First-principles data

Crystal; Space group; Functional; Result
LiCaAs; Pnma; r2SCAN+rVV10; "volume of the conventional unit cell (12 atoms) 242.6 Å³; volume per atom 20.22 Å³"
AgI; Fm-3m; GFN1-xTB (tight binding); "volume of the conventional unit cell (8 atoms) 231.4 Å³; volume per atom 28.92 Å³"
ZnAl2Se2S2; P-4; PET-OMat-S (machine-learned potential); volume of the conventional unit cell (Z = 2) 323.0 Å³
SnGe2Si5; I-42m; GFN1-xTB (tight binding); "volume of the conventional unit cell 377.2 Å³; number of atoms in the cell 16; volume per atom 23.58 Å³"
HfScZn4; P63mc; r2SCAN+SOC; volume of the conventional unit cell (Z = 2) 195.0 Å³
diamond cubic silicon; Fd-3m; PBEsol; "volume of the conventional unit cell 160.6 Å³; number of atoms in the cell 8; volume per atom 20.08 Å³"
Co2Ni3Al5; Cmmm; PET-OMat-S (machine-learned potential); volume of the conventional unit cell (20 atoms) 237.3 Å³
Ta3CrAl2C2; P3m1; HSE06; volume of the conventional unit cell (8 atoms) 107.2 Å³
CaV4O9; P4/n; r2SCAN+U; "volume of the conventional unit cell 345.5 Å³; number of atoms in the cell 28"
CsAuS2; Cmcm; r2SCAN; "volume of the conventional unit cell (16 atoms) 611.3 Å³; volume per atom 38.20 Å³"
CuGe2As3; Cc; r2SCAN+rVV10; "volume of the conventional unit cell 520.8 Å³; number of formula units Z 4"
Nb6Pd7; R-3m; PBEsol; volume of the conventional unit cell (hexagonal axes, 39 atoms) 625.0 Å³